At the SevenNet-0+D3(BJ) (machine-learned potential) level, InScO3 (C2/m) shows a volume of the conventional unit cell of 255.8 Å³ and a number of formula units Z of 4.
At the DFT (r2SCAN) level, γ-CuTi (P4/nmm) shows a volume of the unit cell of 56.40 Å³ and a number of formula units Z of 2.
According to r2SCAN+U, ThCoI5Br (P1) has a unit cell volume (8 atoms) of 336.4 Å³.
At the DFT-PBEsol level, Al3Co2Cu (P4/mmm) shows a volume of the conventional unit cell of 70.62 Å³ and a number of formula units Z of 1.
According to Stillinger-Weber (force field), Zn5CdTe3Se3 (Cm) has a volume of the unit cell of 633.0 Å³, a number of atoms in the cell of 24 and a volume per atom of 26.38 Å³.
According to r2SCAN0, cubic perovskite MgRbF3 (Pm-3m) has a unit cell volume of 65.70 Å³, a number of formula units Z of 1 and a volume per atom of 13.14 Å³.
At the r2SCAN+rVV10 level, KCs5As2 (P4/mmm) shows a volume of the conventional unit cell of 323.6 Å³, a number of atoms in the cell of 8 and a volume per atom of 40.45 Å³.
At the PET-OMat-S (machine-learned potential) level, AlNi4Hf2Mg (P312) shows a cell volume (Z = 3) of 355.5 Å³.
According to r2SCAN+rVV10, RhCs2O3 (Cmcm) has a cell volume (24 atoms) of 641.5 Å³ and a volume per atom of 26.73 Å³.
At the r2SCAN+rVV10 level, C10H10K2O8S2 (P2_1/c) shows a cell volume (Z = 2) of 702.1 Å³.
At the DFT-PBEsol level, HfSiC2 (Pmc2_1) shows a cell volume V (8 atoms) of 99.89 Å³.
According to DFT (r2SCAN), TlKS (P2_1/m) has a conventional cell volume of 190.5 Å³ and a number of formula units Z of 2.
At the r2SCAN+U level, ZrMnHgF6 (F-43m) shows a unit-cell volume (36 atoms) of 600.8 Å³.
At the OFR2 level, CoPd (P4/mmm) shows a volume of the conventional unit cell of 25.54 Å³ and a number of formula units Z of 1.
According to DFT (r2SCAN), SnBaF6 (Cmme) has a conventional cell volume (32 atoms) of 470.4 Å³.
At the DFT (r2SCAN) level, Sc4SiSe2 (Cmcm) shows a conventional cell volume (Z = 4) of 590.5 Å³ and a volume per atom of 21.09 Å³.
At the DFT-PBEsol level, Cd2MgBeTe4 (Cm) shows a volume of the unit cell (Z = 2) of 489.7 Å³.
According to DFT (r2SCAN), BeHfSi (P6_3/mmc) has a cell volume V of 84.00 Å³, a number of formula units Z of 2 and a volume per atom of 14.00 Å³.
According to SevenNet-l3i5 (machine-learned potential), ZnV3 (Cmmm) has a unit-cell volume of 108.8 Å³, a number of formula units Z of 2 and a volume per atom of 13.60 Å³.
According to Stillinger-Weber (force field), CdHgSe2 (Pmn21) has a unit-cell volume of 223.3 Å³ and a number of atoms in the cell of 8.
At the DFT-PBEsol level, Al3Sc5N8 (R-3m) shows a volume of the conventional unit cell (hexagonal axes) of 484.2 Å³, a number of formula units Z of 3 and a volume per atom of 10.09 Å³.
According to r2SCAN+rVV10, W5Se8Te2 (P3m1) has a volume of the conventional unit cell (15 atoms) of 328.2 Å³.
According to DFT (r2SCAN), AuAgPd14 (Amm2) has a cell volume V (Z = 2) of 488.6 Å³ and a volume per atom of 15.27 Å³.
At the PET-MAD-S 1.6 (machine-learned potential) level, Nb4CAs3 (P3m1) shows a cell volume (16 atoms) of 255.6 Å³.
At the N12 level, ZnAgCuSiS2Te2 (C2) shows a unit cell volume of 369.7 Å³ and a number of atoms in the cell of 16.
According to r2SCAN+rVV10, Si2GeC (P-4m2) has a volume of the unit cell (4 atoms) of 60.26 Å³.
At the DFT (r2SCAN) level, NaFe4O2N3 (Cmc21) shows a volume of the conventional unit cell of 478.8 Å³ and a number of formula units Z of 4.
According to DFT (r2SCAN), YPdZn4 (Cmcm) has a cell volume of 415.4 Å³ and a number of formula units Z of 4.
At the MACE-MPA-0 (machine-learned potential) level, In5As4P (Imm2) shows a volume of the conventional unit cell of 580.3 Å³ and a number of formula units Z of 2.
According to DFT (LDA), PtRhMo2 (Pmmm) has a unit cell volume of 57.19 Å³ and a number of formula units Z of 1.
At the DFT (LDA) level, ZnMg3Ba4 (P4/mmm) shows a volume of the unit cell (8 atoms) of 282.7 Å³.
At the MACE-MPA-0 (machine-learned potential) level, BiPd (Cmc21) shows a unit cell volume (32 atoms) of 701.0 Å³.